r2SCAN+U run on V6O7F5 in P1 finished: unit cell volume = 192.8 Å³, number of atoms in the cell = 18, volume per atom = 10.71 Å³
DFT (r2SCAN) run on Ti₂Al₃C₄ in P6₃/mmc finished: unit cell volume = 193.4 Å³, number of atoms in the cell = 18
hybrid DFT (HSE06) run on CoW in Pm3̄m (remark: not the ground state) finished: unit cell volume (Z = 1) = 27.16 Å³
DFT (r2SCAN) run on SrReO₄ in Pbcn finished: unit cell volume (24 atoms) = 361.7 Å³, volume per atom = 15.07 Å³
rev-vdW-DF2 run on 2H-tungsten ditelluride finished: unit cell volume = 154.0 Å³, number of atoms in the cell = 6, volume per atom = 25.66 Å³
DFT (r2SCAN) run on YGa₃ in Pm3̄m finished: unit cell volume = 76.57 Å³, number of atoms in the cell = 4, volume per atom = 19.14 Å³
rVV10 run on Bi₂InSbS₆ in R3m finished: unit cell volume (hexagonal axes) = 762.9 Å³, number of formula units Z = 3
DFT (PBE) run on TaTiC₂ in P4/mmm finished: unit cell volume = 42.68 Å³, number of formula units Z = 1
r2SCAN+U run on GdV₂O₄ in Fddd finished: unit cell volume = 644.6 Å³, number of formula units Z = 8
DFT (r2SCAN) run on TaSiC2 in P3m1 finished: unit cell volume = 49.18 Å³, number of atoms in the cell = 4
r2SCAN+rVV10 run on TbDyCl₃ in C2/m finished: unit cell volume = 508.4 Å³, number of atoms in the cell = 20, volume per atom = 25.42 Å³
DFT (r2SCAN) run on Cu₂RuO₃ in Pnna finished: unit cell volume (Z = 4) = 258.5 Å³, volume per atom = 10.77 Å³
DFT (r2SCAN) run on Cs₃Rb₂CuBi₂ in R3̄m finished: unit cell volume (hexagonal axes) = 1063 Å³, number of formula units Z = 3
PET-OMAD-S (machine-learned potential) run on Zr₂V₂MoIr in Cmcm finished: unit cell volume (24 atoms) = 393.0 Å³
DFT (r2SCAN) run on Ag₂SnTe₂S in Cc finished: unit cell volume = 719.0 Å³, number of atoms in the cell = 24
DFT (r2SCAN) run on In₂AlF₆ in C2/m finished: unit cell volume (18 atoms) = 248.1 Å³
DFT (r2SCAN) run on KNb₃O₇ in I4̄m2 finished: unit cell volume = 270.2 Å³, number of atoms in the cell = 22, volume per atom = 12.28 Å³
PET-MAD-S 1.6 (machine-learned potential) run on Sn₂Ge₅Si in P3m1 finished: unit cell volume = 204.6 Å³, number of formula units Z = 1
r2SCAN+rVV10 run on YbTh in P4/mmm finished: unit cell volume = 61.40 Å³, number of formula units Z = 1
DFT (r2SCAN) run on Zr₂Ni₆Si in C2/m finished: unit cell volume = 229.3 Å³, number of atoms in the cell = 18, volume per atom = 12.74 Å³
DFT (r2SCAN) run on PuPt₅ in F4̄3m finished: unit cell volume = 420.2 Å³, number of atoms in the cell = 24
rigid-ion Morse (force field) run on MgZn₃O₄ in R3m finished: unit cell volume (hexagonal axes) = 282.4 Å³, number of formula units Z = 3
DFT (r2SCAN) run on Ti2Nb7Ag3Cd4 in P4/mmm finished: unit cell volume = 292.8 Å³, number of formula units Z = 1
vdW-DF-cx run on Re₂Os in R3m finished: unit cell volume (hexagonal axes, 9 atoms) = 129.7 Å³, volume per atom = 14.41 Å³
DFT (r2SCAN) run on Nb2CoPt5 in Amm2 finished: unit cell volume (Z = 2) = 243.7 Å³, volume per atom = 15.23 Å³
MACE-MPA-0 (machine-learned potential) run on Ca₃Au₃SbPAs in P6̄ finished: unit cell volume = 201.2 Å³, number of formula units Z = 1, volume per atom = 22.36 Å³
hybrid DFT (HSE06) run on NaCuO in I4/mmm finished: unit cell volume = 367.0 Å³, number of atoms in the cell = 24
PET-MAD-S 1.6 (machine-learned potential) run on aluminum antimonide (AlSb) in F4̄3m finished: unit cell volume (Z = 4) = 236.6 Å³
DFT (r2SCAN) run on Co₁₀SnB₃ in Fm3̄m finished: unit cell volume = 1145 Å³, number of atoms in the cell = 112
PBE+U run on Li₄Mn₅Sb₃O₁₆ in Cm finished: unit cell volume = 657.4 Å³, number of formula units Z = 2
DFT (r2SCAN) run on zinc thioaluminate (ZnAl₂S₄) in Pmm2 finished: unit cell volume = 146.7 Å³, number of formula units Z = 1
vdW-DF-C09 run on ordered Sn₀.₂Si₀.₈C in I4̄m2 finished: unit cell volume (20 atoms) = 231.6 Å³, volume per atom = 11.58 Å³